Formula & Space group & Case & Theory & Work function [eV] \\
\hline
Ti4IrRh & P4/mmm & (110) surface, 8.6 Å film & MGGAC & 4.32 \\